Simulation summary

Within vdW-DF3-opt1, YHSeS (Pm) is found to have a unit-cell volume (8 atoms) of 177.1 Å³.
Sc4GaN5 (C2/m) was studied in PET-OMat-S (machine-learned potential), where its unit cell volume equals 224.7 Å³ and its number of formula units Z equals 2.
Cu2AgSbTe4 (C2/m) was studied in HSE, where its conventional cell volume equals 409.1 Å³, its number of atoms in the cell equals 16 and its volume per atom equals 25.57 Å³.
Cu4PtAl5 (P4/mmm) was studied in r²SCAN, where its unit cell volume (Z = 1) equals 132.6 Å³.
Cd2Re2O7 (Fd-3m) was studied in r²SCAN, where its cell volume (88 atoms) equals 1071 Å³.
Li2Ni4AsP3 (Amm2) was studied in SOGGA11, where its unit cell volume equals 277.0 Å³ and its number of atoms in the cell equals 20.
Ba8ZnHg3As2P6 (P1) was studied in GGA-PBEsol, where its cell volume equals 595.1 Å³, its number of formula units Z equals 1 and its volume per atom equals 29.75 Å³.
Within r²SCAN, YNiRuSi2 (I-4m2) is found to have a unit cell volume (Z = 2) of 155.7 Å³.
Within GGA-PBEsol, Hf3WSi2C6 (P3m1) is found to have a volume of the unit cell (Z = 1) of 160.6 Å³.
B2 MnPd (Pm-3m) was studied in optB88-vdW (remark: not the ground state), where its cell volume V equals 30.27 Å³, its number of formula units Z equals 1 and its volume per atom equals 15.14 Å³.
AgC2SeSO6F6 (P1) was studied in r²SCAN+D3(BJ), where its conventional cell volume (Z = 1) equals 240.2 Å³.
Tl4OsO5 (I4) was studied in r²SCAN+rVV10, where its unit cell volume equals 376.2 Å³ and its number of atoms in the cell equals 20.
Within GGA-PBEsol, Mn3Ag2Cu5 (P4/mmm) is found to have a unit cell volume (Z = 1) of 131.4 Å³ and a volume per atom of 13.14 Å³.
zinc-blende GaN was studied in r²SCAN+D3, where its cell volume (8 atoms) equals 90.16 Å³.
Cs2V2TeSSe4 (P1) was studied in r²SCAN, where its unit cell volume equals 323.0 Å³ and its number of formula units Z equals 1.
V2PtGa (P4/mmm) was studied in MACE-MPA-0 (machine-learned potential), where its unit-cell volume equals 55.62 Å³ and its number of formula units Z equals 1.
Fe3NiSb3As5 (Pm) was studied in GGA-PBE, where its cell volume V (12 atoms) equals 209.8 Å³.
Cs2Na3LiAsP (Pm) was studied in HSE, where its conventional cell volume equals 251.1 Å³, its number of formula units Z equals 1 and its volume per atom equals 31.39 Å³.
FePt2Ni (Pmmm) was studied in HSE (remark: doubtful), where its unit cell volume equals 55.26 Å³ and its number of formula units Z equals 1.
Ba6BiB3S12 (P21/c) was studied in revPBE+D3, where its volume of the conventional unit cell equals 2178 Å³ and its number of atoms in the cell equals 88.
Y8Te3 (C2/m) was studied in r²SCAN, where its volume of the conventional unit cell equals 2645 Å³ and its number of atoms in the cell equals 88.
Within r²SCAN, 2H-LiTaS2 is found to have a volume of the unit cell of 125.7 Å³ and a number of atoms in the cell of 8.
diamond-cubic Ge was studied in GGA-PBE, where its conventional cell volume (8 atoms) equals 192.1 Å³.
Zr6PdPb2 (P-62m) was studied in r²SCAN, where its cell volume V equals 203.8 Å³ and its number of atoms in the cell equals 9.